Calculated properties

At the DFT-r2SCAN level, Ba2LaNbO6 [R-3, rhombohedral] (+1.6% (0001) biaxial strain) shows a calculated smallest direct gap of 3.679 eV.

At the DFT-r2SCAN level, LaScZn2In2 [P3m1, trigonal] shows a quadrupole coupling size (Sc) of 9.34 MHz and a highest NQR line (Sc) of 2.00 MHz.

According to r2SCAN+U+rVV10, Ag5CuCl8 [I-4, tetragonal] has a volume of 22.1 Å³ per atom.

At the r2SCAN+rVV10 level, Sr2CeInS5 [Cmc21, orthorhombic] shows an electron density of states mass of 0.40 m_e, an effective density of conduction states at 300 K of 6.2e+18 per cm³, a distance to the next conduction band of its spin of 0.21 eV, a distance to the conduction bottom of the other spin of 0.02 eV, a hole density of states mass of 16 m_e and an effective density of valence states at 300 K of 1.6e+21 per cm³.

According to r2SCAN + spin-orbit coupling, n-type conduction in Ba4Zr3S10 [I4/mmm, tetragonal] (remark: The undoped crystal's own electrons and holes change the coefficient by 10 μV/K or more up to 10¹⁸ per cm³ at 900 K, and the second set's often at heavier doping and lower temperature too. Those values hang on the gap, and on giving electrons and holes the same relaxation time. r2SCAN usually makes a gap too narrow. HSE06 gives these bands a gap of 1.18 eV) has a Seebeck coefficient at 300 K (doping 1e+18 per cm³) of -440 μV/K, a Seebeck coefficient at 300 K (doping 1e+19 per cm³) of -243 μV/K and a Seebeck coefficient at 300 K (doping 1e+20 per cm³) of -66 μV/K.

According to DFT (LDA), V2FePt6 [P-62m, hexagonal] (remark: not the ground state) has a density of states within about 0.2 eV of the Fermi level of 0.806 states/eV per atom, a spin polarisation near the Fermi level of -1.61 % and a largest spin moment on one atom of 2.841 μB.

According to DFT-r2SCAN, BiAlO3 [Pna21] (no spin) has a formation energy of -2.22 eV per atom.

At the r2SCAN+U level, CaCrO3 [Pnma, orthorhombic] shows a highest phonon frequency of 791 cm-1, a mean phonon frequency of 363 cm-1, a Debye temperature of the mean phonon frequency of 697 K, a widest phonon gap of 61 cm-1, a zero point energy of 67.6 meV/atom and an isochoric specific heat at 298 K of 0.681 J/(g K).

At the r2SCAN + spin-orbit coupling level, electrons in Sr2P2S6 [P21/c] shows a Seebeck coefficient at 300 K (doping 1e+18 per cm³) of -590 μV/K, a Seebeck coefficient at 300 K (doping 1e+19 per cm³) of -392 μV/K, a Seebeck coefficient at 300 K (doping 1e+20 per cm³) of -202 μV/K and a Seebeck coefficient at 300 K (doping 1e+21 per cm³) of -76 μV/K.

According to DFT-r2SCAN, the (100) surface of LaCu13 [Fm-3c] (ending in half a plane of La over 2 Cu) has an outer atoms move out from slab middle (La) of -0.38 Å.

At the DFT-r2SCAN level, ScCoRuSi [F-43m, cubic] shows a wavelength (dip in reflectance) of 520 nm and a reflectance (dip in reflectance) of 39 %.

According to DFT-r2SCAN, SrLa2F8 [Cm] has an electron density of states mass of 49 m_e, an effective density of conduction states at 300 K of 8.6e+21 per cm³, a distance to the next conduction band of 0.00 eV, a hole mass of 2.9 m_e, a hole density of states mass of 6.8 m_e and an effective density of valence states at 300 K of 4.4e+20 per cm³.

At the r2SCAN+rVV10 level, bilayer WS2 (space group 160) shows a normal stiffness of 67.6 GPa/nm, a shear stiffness of 23.0 GPa/nm and a gap between the layers' outermost nuclei of 3.135 Å.

According to DFT-r2SCAN, tetragonal SrSnO3 [I4/mcm] has a density of 6.38 g/cm³. Experiment gives SrSnO3 (perovskite, Pnma) a density of 6.434 g/cm³ (from unit-cell volume).

At the AM05 level, SrInAlTe2Se2 [Pnc2, orthorhombic] (remark: doubtful: it includes the strain energy of another functional's geometry) shows an energy of mixing from SrInAlTe4 and SrInAlSe4 in the P4/nbm structure of 17.18 meV/atom.

According to DFT-r2SCAN, YPb2 [Cmcm, orthorhombic] has a ratio of the second-greatest to the greatest of the three principal plasma energies of 0.81, a share of sunlight that a flat surface absorbs of 34 %, a transmittance of daylight through a film 10 nm thick of 24.4 %, a plasmonic quality −ε1/ε2 at 555 nm of 0.26, a reflectance at 555 nm of 57 % and a contrast of the reflectance between polarisations at 555 nm of 5 points.

At the DFT-PBEsol level, an I dopant on a S site (I(S)) (site 1 of 2) in Cu2Al2S3Te [C2, monoclinic] (on 1 of 12 sublattice sites) shows a calculated widest gap near the Fermi level of 0.488 eV and a calculated gap between filled and empty levels of 0.000 eV.

At the DFT-r2SCAN level, Nb4C2AsP [P-6m2, hexagonal] shows a unscreened plasma energy of free electrons of 5.03 eV, a least unscreened plasma energy over polarisations of 4.91 eV, a lowest plasmon of 21.78 eV, a plasmonic quality −ε1/ε2 at 633 nm of 0.01, a sunlight absorbed by an opaque piece of 43 % and a daylight through a 10 nm film of 24 %.

At the r2SCAN+rVV10 level, Cs2InAmI6 [Fm-3m, cubic] shows a calculated band gap of 0.00 eV.

According to DFT-HSE06, silver indium diphosphate [P21/c, monoclinic] has an electronic permittivity of 2.84, a refractive index of 1.69, a birefringence of 0.020, a reflectance below the gap of 0.065 and an electronic polarisability of 12.9 Å³ per formula unit.

According to DFT-r2SCAN, CePdTl [P-62m, hexagonal] has a net magnetic moment of 0.00 μB per atom.

According to PBEsol+DMFT, TiVC [P4/nmm] has a largest lasting moment of a d shell in the paramagnet of 0.415 μB, a largest instantaneous moment of a d shell of 1.907 μB and a mass enhancement of the quasiparticles of 1.425.

At the r2SCAN+rVV10 shifted to the HSE06 gap level, CsErCdTe3 [Cmcm, orthorhombic] (remark: 4f levels left out) shows a calculated onset above band gap of 0.16 eV, an onset of direct absorption at 10 per μm of 3.00 eV, a direct absorption at 589 nm of 0.00 per μm and an efficiency of an ideal solar cell 0.5 μm thick by direct absorption of 13.2 %.

According to DFT-r2SCAN, Na2LaPuS4 [P2/m] has an electron mass (along b) of 3.4 m_e and an electron mass (at 8° from c) of 49 m_e.